Simulation summary

formula  symmetry  functional  result
ytterbium oxide  C2/m  DFT (r2SCAN)  conventional cell volume 389.4 Å³; number of atoms in the cell 30
barium gold germanide (BaAu2Ge2)  I4/mmm  hybrid DFT (HSE06)  conventional cell volume 227.9 Å³; number of atoms in the cell 10
EuGaTeO6  P312  DFT (r2SCAN)  conventional cell volume 114.0 Å³; number of formula units Z 1
hafnium selenide (HfSe)  P6_3/mmc  DFT (r2SCAN)  conventional cell volume (Z = 2) 76.81 Å³
lead selenide  C2/m  rVV10  conventional cell volume (8 atoms) 259.9 Å³
NaAgBaMnV2O8  P3m1  PET-OMat-S (machine-learned potential)  conventional cell volume (14 atoms) 206.1 Å³
lithium indium aluminum chloride (LiIn2AlCl6)  Fm-3m  DFT (LDA)  conventional cell volume 846.5 Å³; number of formula units Z 4; volume per atom 21.16 Å³
cubic zinc telluride  -  optB88-vdW  conventional cell volume (8 atoms) 232.4 Å³